PBE+D3(BJ) run on CuSe (space group Pmmn) finished: cell volume V (4 atoms) = 69.72 Å³
r2SCAN run on YFeGa5 (space group P4/mmm) finished: cell volume V = 122.1 Å³, number of atoms in the cell = 7, volume per atom = 17.45 Å³